Ga2NiRuY (I-4m2), Mössbauer signal from 99Ru nuclei by r2SCAN → Ru IS vs. Ru metal -0.34 mm/s, Ru quadrupole coupling constant 0.10 mm/s, V_zz at the Ru nucleus 1.29 ×10²¹ V/m², electric field gradient asymmetry η at the ruthenium nucleus 0.00
As5Ga4In (Imm2) by PBEsol → Debye temperature from elastic constants 309.0 K
GeLaOsSi (P21/m) by r2SCAN → real part of the dielectric function at 633 nm 7.4, Im(ε) at 633 nm 14
AsFSrZn (P4/nmm), (101) surface by r²SCAN+rVV10 → surface energy per unit area 0.84 J/m2
CuPtSrZn (R3m) by BLYP → E_form -0.66 eV per atom
Ga4In4Sn (I4/mmm) by r2SCAN → real part of the dielectric function at 633 nm -46, Im(ε) at 633 nm 20
As3Pd4Sr2 (I-4m2), +1% (001) biaxial strain by PBEsol → mean atomic volume 20.5 Å³ per atom
CdIn2S4 (Fd-3m), free holes by r²SCAN with spin–orbit coupling → thermoelectric power at 900 K and a carrier density of 1e+18 cm⁻³ 836 μV/K, thermoelectric power at 900 K and a carrier density of 1e+19 cm⁻³ 638 μV/K, thermoelectric power at 900 K and a carrier density of 1e+20 cm⁻³ 440 μV/K, thermoelectric power at 900 K and a carrier density of 1e+21 cm⁻³ 243 μV/K
C6Hf5Sc (C2/m) by r2SCAN → Sc 3d partial density of states at the Fermi level per eV per Sc atom 0.14, Hf 5d partial density of states at the Fermi level per eV per Hf atom 0.11, C 2p partial density of states at the Fermi level per eV per C atom 0.32
AgCuF6 (R-3) by r2SCAN → Ag magnetic moment 0.83 Bohr magnetons, Cu magnetic moment -1.06 Bohr magnetons, F magnetic moment 0.03 Bohr magnetons
TaAl3 on ZnO(000-1) by r2SCAN → interfacial energy γ -2.81 J/m2
CoFeScTa (F-43m) by r2SCAN → reflectivity at 450 nm 53 %, reflectivity at 550 nm 54 %, reflectivity at 633 nm 54 %, reflectivity at 650 nm 54 %
Co3Fe3Si2 (R3m) by r2SCAN → density of states at the Fermi level 0.18 per eV per atom
SrZrO3 (Imma) by r2SCAN (remark: has imaginary modes) → largest imaginary phonon frequency -69 cm-1, max. phonon frequency 800 cm-1
BaPtZn2 (R-3m) by HSE06 → theoretical VBM–CBM gap 0.00 eV
C2SbZr3 (P63/mmc) by r2SCAN → shear modulus 86.4 GPa, modulus of elasticity 220 GPa, transverse contraction ratio 0.27, density 7.11 g/cm³, bulk modulus 162 GPa, universal anisotropy factor A_U 0.24
Ag4Nb (C2/m) by PET-OMat-S (machine-learned potential) → incompressibility 111 GPa
AlSb0.125P0.875/Sn0.125Ge0.875 heterojunction, (110) orientation, at the in-plane lattice constant of Ge by HSE06 with spin–orbit coupling (remark: this method failed a lab check: barrier for electrons) → ΔE_c (Sn0.125Ge0.875 relative to AlSb0.125P0.875) 0.051 eV
Al2Cu2Se3Te (C2), cobalt atom occupying a copper lattice site (Co_Cu) by HSE06 → donor level (+1/0) above E_v 0.86 eV, donor ionization energy (+1/0) 1.23 eV
CH4N8O4 (Pc) by r²SCAN+rVV10 → E_form -0.07 eV per atom
half-Heusler PtSnTh, (110) surface, top layer PtSnTh, then PtSnTh, from the bulk band edges by HSE06 → surface ionization energy 4.06 eV
YZn2 (Fd-3m) by r2SCAN → E_form of the lowest-energy stoichiometric antisite pair 1.86 eV
amorphous Si88La12 oxide by a learned potential → density 2.666 g/cm³, total atomic number density 65.24 atoms/nm³, average cation coordination 4.27
Ti2AlN(0001) (P63/mmc)/Pr2O3(0001) (P-3m1) by r²SCAN+rVV10 → shortest nearest-neighbour distance across the interface 2.04 Å, interface dipole potential step ΔV 2.73 eV